Simulation summary

compound; symmetry; method; result
La2AuSn; Amm2; r2SCAN meta-GGA; "orbital-resolved DOS at E_F for La 5d (eV⁻¹ per La atom) 1.09; orbital-resolved DOS at E_F for La 4f (eV⁻¹ per La atom) 0.094; orbital-resolved DOS at E_F for Au 5d (eV⁻¹ per Au atom) 0.088; orbital-resolved DOS at E_F for Sn 5s (eV⁻¹ per Sn atom) 0.013; orbital-resolved DOS at E_F for Sn 5p (eV⁻¹ per Sn atom) 0.24"
Y2AgTe; Cmcm; r²SCAN+rVV10; "orbital-resolved DOS at E_F for Y 4d (eV⁻¹ per Y atom) 0.86; orbital-resolved DOS at E_F for Ag 4d (eV⁻¹ per Ag atom) 0.051; orbital-resolved DOS at E_F for Te 5s (eV⁻¹ per Te atom) 0.006; orbital-resolved DOS at E_F for Te 5p (eV⁻¹ per Te atom) 0.088"
La3Co4Si4; Immm; r2SCAN meta-GGA; "orbital-resolved DOS at E_F for La 5d (eV⁻¹ per La atom) 0.59; orbital-resolved DOS at E_F for La 4f (eV⁻¹ per La atom) 0.077; orbital-resolved DOS at E_F for Co 3d (eV⁻¹ per Co atom) 0.83; orbital-resolved DOS at E_F for Si 3p (eV⁻¹ per Si atom) 0.41"
TaNb₄V intermetallic; #123; r2SCAN meta-GGA; "orbital-resolved DOS at E_F for Ta 5d (eV⁻¹ per Ta atom) 0.89; orbital-resolved DOS at E_F for Nb 4d (eV⁻¹ per Nb atom) 1.08; orbital-resolved DOS at E_F for V 3d (eV⁻¹ per V atom) 1.09"
Y₃PSe₂; #71; r2SCAN meta-GGA; "orbital-resolved DOS at E_F for Y 4d (eV⁻¹ per Y atom) 0.61; orbital-resolved DOS at E_F for P 3p (eV⁻¹ per P atom) 0.061; orbital-resolved DOS at E_F for Se 4p (eV⁻¹ per Se atom) 0.065"
La₈PdAg₂ intermetallic; #12; r2SCAN meta-GGA; "orbital-resolved DOS at E_F for La 5d (eV⁻¹ per La atom) 0.86; orbital-resolved DOS at E_F for La 4f (eV⁻¹ per La atom) 0.10; orbital-resolved DOS at E_F for Pd 4d (eV⁻¹ per Pd atom) 0.17; orbital-resolved DOS at E_F for Ag 4d (eV⁻¹ per Ag atom) 0.043"
barium tin bismuth antimonide (Ba₂SnBiSb); #59; r²SCAN+rVV10; orbital-resolved DOS at E_F for Sb 5p (eV⁻¹ per Sb atom) 0.30
zirconium niobium carbide (Zr₅NbC₆); #12; r2SCAN meta-GGA; "orbital-resolved DOS at E_F for Zr 4d (eV⁻¹ per Zr atom) 0.16; orbital-resolved DOS at E_F for Nb 4d (eV⁻¹ per Nb atom) 0.28; orbital-resolved DOS at E_F for C 2p (eV⁻¹ per C atom) 0.17"
strontium palladium gold germanide (Sr₂Pd₃AuGe₄); #115; r2SCAN meta-GGA; "orbital-resolved DOS at E_F for Sr 4d (eV⁻¹ per Sr atom) 0.40; orbital-resolved DOS at E_F for Pd 4d (eV⁻¹ per Pd atom) 0.27; orbital-resolved DOS at E_F for Au 5d (eV⁻¹ per Au atom) 0.14; orbital-resolved DOS at E_F for Ge 4s (eV⁻¹ per Ge atom) 0.054; orbital-resolved DOS at E_F for Ge 4p (eV⁻¹ per Ge atom) 0.51"
NbVMn₂ intermetallic; #51; r2SCAN meta-GGA; "orbital-resolved DOS at E_F for Nb 4d (eV⁻¹ per Nb atom) 0.73; orbital-resolved DOS at E_F for V 3d (eV⁻¹ per V atom) 0.38; orbital-resolved DOS at E_F for Mn 3d (eV⁻¹ per Mn atom) 0.55"
La₂Pd₅Zn₄ intermetallic; #69; r2SCAN meta-GGA; "orbital-resolved DOS at E_F for La 5d (eV⁻¹ per La atom) 0.81; orbital-resolved DOS at E_F for La 4f (eV⁻¹ per La atom) 0.11; orbital-resolved DOS at E_F for Pd 4d (eV⁻¹ per Pd atom) 0.13; orbital-resolved DOS at E_F for Zn 3d (eV⁻¹ per Zn atom) 0.009"
scandium zirconium aluminum carbide (ScZr₂AlC); #123; r2SCAN meta-GGA; "orbital-resolved DOS at E_F for Sc 3d (eV⁻¹ per Sc atom) 0.49; orbital-resolved DOS at E_F for Zr 4d (eV⁻¹ per Zr atom) 0.72; orbital-resolved DOS at E_F for Al 3p (eV⁻¹ per Al atom) 0.022; orbital-resolved DOS at E_F for C 2p (eV⁻¹ per C atom) 0.054"
Y₂Ru₃Pd intermetallic; #166; r2SCAN meta-GGA; "orbital-resolved DOS at E_F for Y 4d (eV⁻¹ per Y atom) 0.21; orbital-resolved DOS at E_F for Ru 4d (eV⁻¹ per Ru atom) 0.71; orbital-resolved DOS at E_F for Pd 4d (eV⁻¹ per Pd atom) 0.071"
Y6Ni20P13; P-6; r2SCAN meta-GGA; "orbital-resolved DOS at E_F for Y 4d (eV⁻¹ per Y atom) 0.57; orbital-resolved DOS at E_F for Ni 3d (eV⁻¹ per Ni atom) 0.61; orbital-resolved DOS at E_F for P 3p (eV⁻¹ per P atom) 0.31"
Mg2Pd3Al5; Cmc21; r2SCAN meta-GGA; "orbital-resolved DOS at E_F for Pd 4d (eV⁻¹ per Pd atom) 0.14; orbital-resolved DOS at E_F for Al 3p (eV⁻¹ per Al atom) 0.35"
Ca₈Pd₂Au intermetallic; #8; r2SCAN meta-GGA; "orbital-resolved DOS at E_F for Ca 3d (eV⁻¹ per Ca atom) 0.49; orbital-resolved DOS at E_F for Pd 4d (eV⁻¹ per Pd atom) 0.072; orbital-resolved DOS at E_F for Au 5d (eV⁻¹ per Au atom) 0.034"